{"formula": "strontium chromium phosphide (SrCr2P2)", "sg": "#139", "xc": "DFT (r2SCAN)", "phonon entropy S_ph(50 K) [J/(mol K)]": 12.0, "phonon entropy S_ph(100 K) [J/(mol K)]": 44.0, "phonon entropy S_ph(200 K) [J/(mol K)]": 102.5, "phonon entropy S_ph(298 K) [J/(mol K)]": 145.5, "phonon entropy S_ph(600 K) [J/(mol K)]": 228.0, "phonon entropy S_ph(1000 K) [J/(mol K)]": 290.5}
{"formula": "Cr-Fe-Ir compound CrFeIr", "sg": "#187", "xc": "DFT (r2SCAN)", "distance to the convex hull [meV per atom]": 88, "cohesive energy [eV per atom]": 5.19, "D(E_F) [per eV per atom]": 0.49, "bare Sommerfeld coefficient [mJ/(mol K²)]": 3.51, "crystal density [g/cc]": 12.75, "formation enthalpy with spin-orbit coupling [eV per atom]": -0.099}